First-principles data

Task: estimate the r²SCAN+rVV10 result for BiIn2Te3 [P-3m1].
Answer: unit cell volume 380.0 Å³, number of formula units Z 2 and volume per atom 31.67 Å³

Q: What does GGA-PBEsol give for CoAgCu [C2/m, No. 12]?
A: The cell volume is 154.8 Å³ and the number of formula units Z is 4.

Q: What does r²SCAN give for Cs<sub>2</sub>Zn<sub>3</sub>PuF<sub>12</sub> [R-3m, No. 166]?
A: The unit cell volume (hexagonal axes, 54 atoms) is 892.6 Å³ and the volume per atom is 16.53 Å³.

Task: estimate the SevenNet-l3i5 (machine-learned potential) result for Sr<sub>4</sub>PBiO [I4mm, No. 107].
Answer: conventional cell volume 416.8 Å³ and number of atoms in the cell 14

Task: estimate the PET-OMat-S+D3(BJ) (machine-learned potential) result for GaAlP<sub>2</sub> [R3m, No. 160].
Answer: unit cell volume (hexagonal axes) 242.6 Å³, number of formula units Z 3 and volume per atom 20.22 Å³

Q: What does PET-OMat-S (machine-learned potential) give for Sr<sub>2</sub>MgS<sub>3</sub> [P-3m1, No. 164]?
A: The unit-cell volume is 145.6 Å³ and the number of atoms in the cell is 6.

Task: estimate the r²SCAN result for Ag<sub>2</sub>NiGeSe<sub>4</sub> [Pmn2<sub>1</sub>, No. 31].
Answer: unit cell volume (Z = 2) 376.8 Å³

Task: estimate the r²SCAN+rVV10 result for Zr(BH<sub>4</sub>)<sub>2</sub>F<sub>2</sub> [Fmm2, No. 42].
Answer: unit cell volume 487.2 Å³, number of atoms in the cell 52 and volume per atom 9.370 Å³